Calculated properties

Sr2BiInTe5 (space group Cmc21, No. 36) by r2SCAN+rVV10 → electron occupation of the 5s subshell per tellurium atom 1.8, barycentre of the filled part of the Te 5s band referenced to the valence band edge Ev -10.38 eV, electron occupation of the 5p subshell per tellurium atom 4.8, barycentre of the filled part of the Te 5p band referenced to the valence band edge Ev -1.85 eV
Sr2Pd3GaSn4 (space group P-4m2, No. 115) by r2SCAN → unsigned quadrupole coupling constant (QCC) of Ga 18.6 MHz, position of the highest-frequency peak in the gallium NQR spectrum 9.31 MHz